{"compound": "orthorhombic Nb6PtTa5", "space_group": "Immm, No. 71", "method": "r2SCAN", "absorption cross section per unit volume of a small sphere in water from 400 to 700 nm [μm²/μm³]": 14, "absorption cross section per unit volume of a small sphere in water from 700 to 1350 nm [μm²/μm³]": 3.5}
{"compound": "In3Al", "space_group": "R-3m", "method": "r2SCAN", "absorption cross section per unit volume of a small sphere in water from 400 to 700 nm [μm²/μm³]": 2.5, "absorption cross section per unit volume of a small sphere in water from 700 to 1350 nm [μm²/μm³]": 0.68}
{"compound": "orthorhombic Au3Bi4Pd", "space_group": "Pmm2, No. 25", "method": "r2SCAN", "absorption cross section per unit volume of a small sphere in water from 400 to 700 nm [μm²/μm³]": 14, "absorption cross section per unit volume of a small sphere in water from 700 to 1350 nm [μm²/μm³]": 3.3}
{"compound": "orthorhombic Ag5IrSc6", "space_group": "Cmmm, No. 65", "method": "r2SCAN", "absorption cross section per unit volume of a small sphere in water from 400 to 700 nm [μm²/μm³]": 25, "absorption cross section per unit volume of a small sphere in water from 700 to 1350 nm [μm²/μm³]": 9.2}
{"compound": "tetragonal GaMg2Sc", "space_group": "P4/mmm, No. 123", "method": "r2SCAN", "absorption cross section per unit volume of a small sphere in water from 400 to 700 nm [μm²/μm³]": 18, "absorption cross section per unit volume of a small sphere in water from 700 to 1350 nm [μm²/μm³]": 6.1}
{"compound": "monoclinic Ga2IrSr8", "space_group": "C2/m, No. 12", "method": "r2SCAN", "absorption cross section per unit volume of a small sphere in water from 400 to 700 nm [μm²/μm³]": 28, "absorption cross section per unit volume of a small sphere in water from 700 to 1350 nm [μm²/μm³]": 7.4}
{"compound": "rhombohedral AlCu3", "space_group": "R-3m, No. 166", "method": "r2SCAN", "absorption cross section per unit volume of a small sphere in water from 400 to 700 nm [μm²/μm³]": 25, "absorption cross section per unit volume of a small sphere in water from 700 to 1350 nm [μm²/μm³]": 2.0}
{"compound": "rhombohedral Al3PtY2", "space_group": "R-3m, No. 166", "method": "r2SCAN", "absorption cross section per unit volume of a small sphere in water from 400 to 700 nm [μm²/μm³]": 22, "absorption cross section per unit volume of a small sphere in water from 700 to 1350 nm [μm²/μm³]": 5.2}
{"compound": "Ti3AlN", "space_group": "C2/m", "method": "r2SCAN", "absorption cross section per unit volume of a small sphere in water from 400 to 700 nm [μm²/μm³]": 15, "absorption cross section per unit volume of a small sphere in water from 700 to 1350 nm [μm²/μm³]": 5.1}
{"compound": "Y3Ru2Tl", "space_group": "P4/mmm", "method": "r2SCAN", "absorption cross section per unit volume of a small sphere in water from 400 to 700 nm [μm²/μm³]": 18, "absorption cross section per unit volume of a small sphere in water from 700 to 1350 nm [μm²/μm³]": 6.3}
{"compound": "Sn3IrS8", "space_group": "R-3m", "method": "r²SCAN+rVV10", "absorption cross section per unit volume of a small sphere in water from 400 to 700 nm [μm²/μm³]": 3.6, "absorption cross section per unit volume of a small sphere in water from 700 to 1350 nm [μm²/μm³]": 4.3}
{"compound": "monoclinic As4NiRu3", "space_group": "Pm, No. 6", "method": "r2SCAN", "absorption cross section per unit volume of a small sphere in water from 400 to 700 nm [μm²/μm³]": 11, "absorption cross section per unit volume of a small sphere in water from 700 to 1350 nm [μm²/μm³]": 4.4}